Computed values

r²SCAN-L gives Hf4ZrRh (P4/mmm) a unit cell volume (6 atoms) of 124.8 Å³. r²SCAN gives the indium aluminum phosphide InAl2P3 (Cc, No. 9) a cell volume V of 529.0 Å³, a number of formula units Z of 4 and a volume per atom of 22.04 Å³. PBE predicts that fluorite-type CoSi2 (Fm-3m) has a volume of the conventional unit cell of 153.9 Å³ and a number of atoms in the cell of 12. HSEsol predicts that YNi2B2C (I4/mmm) has a conventional cell volume of 124.9 Å³, a number of atoms in the cell of 12 and a volume per atom of 10.41 Å³. SevenNet-0 (machine-learned potential) predicts that ilmenite-type lithium metaniobate has a cell volume (hexagonal axes) of 350.6 Å³ and a number of formula units Z of 6. r²SCAN+rVV10 gives Ca3OSi (Pm-3m, No. 221) a unit cell volume of 102.6 Å³ and a number of atoms in the cell of 5. r²SCAN predicts that the yttrium zirconium niobium boride YZrNbB6 (R3m, No. 160) has a volume of the unit cell (hexagonal axes) of 280.5 Å³, a number of atoms in the cell of 27 and a volume per atom of 10.39 Å³. r²SCAN+U predicts that FeInAlF6 (C2) has a volume of the unit cell (Z = 2) of 283.5 Å³ and a volume per atom of 15.75 Å³. r²SCAN gives the potassium copper nickel fluoride KCuNiF6 (P4/nmm, No. 129) a volume of the conventional unit cell of 230.4 Å³ and a number of atoms in the cell of 18. HSE06 predicts that NiPt2AgAl4 intermetallic (Pmmm, No. 47) has a volume of the conventional unit cell (Z = 1) of 113.5 Å³ and a volume per atom of 14.19 Å³. r²SCAN+D3(BJ) gives HRhTe2 (Pmn21, No. 31) a unit cell volume (Z = 2) of 176.1 Å³. PBE predicts that delta′-niobium(III) nitride (P63/mmc, No. 194) has a volume of the unit cell (Z = 2) of 42.92 Å³. PBE gives MoNi9 intermetallic (P-1, No. 2) a unit cell volume of 112.8 Å³, a number of formula units Z of 1 and a volume per atom of 11.28 Å³. PBEsol predicts that IrNi5Cu2 (Immm) has a unit cell volume of 177.7 Å³ and a number of formula units Z of 2. PBEsol gives the nickel gallium oxide NiGaO3 (P63/mmc, No. 194) a cell volume of 98.66 Å³ and a number of atoms in the cell of 10. r²SCAN predicts that the gadolinium palladium germanide GdPdGe (P-62m, No. 189) has a conventional cell volume of 177.8 Å³, a number of formula units Z of 3 and a volume per atom of 19.75 Å³. r²SCAN predicts that the zirconium germanide Zr5Ge4 (P1, No. 1) has a unit cell volume (Z = 3) of 537.6 Å³. r²SCAN gives TlCu2S2 (Pnma) a unit cell volume of 371.4 Å³ and a number of formula units Z of 4. MACE-MPA-0 (machine-learned potential) gives L10 FePd a unit cell volume of 28.05 Å³ and a number of formula units Z of 1. r²SCAN predicts that the beryllium cadmium selenide BeCdSe2 (Pmn21, No. 31) has a unit-cell volume (8 atoms) of 178.2 Å³ and a volume per atom of 22.28 Å³. HSE06 predicts that Zn2Cd2SSeTe2 (Fmm2) has a unit-cell volume of 895.2 Å³ and a number of formula units Z of 4. MACE-MPA-0 (machine-learned potential) gives HfZrCo4 intermetallic (F-43m, No. 216) a unit-cell volume of 329.5 Å³ and a number of formula units Z of 4. PBEsol gives L12 PdCu3 (Pm-3m) a unit cell volume (Z = 1) of 48.88 Å³. r²SCAN predicts that the silver bismuth neptunium oxide AgBi2NpO8 (P-1, No. 2) has a unit cell volume (Z = 1) of 178.8 Å³ and a volume per atom of 14.90 Å³.